Simulation summary

Ca3GeO(110) (Imma)/BN(0001) (P63/mmc) junction; r²SCAN+rVV10; work of separation 0.492 J/m²; shortest distance across 1.49 Å; interface dipole 0.442 eV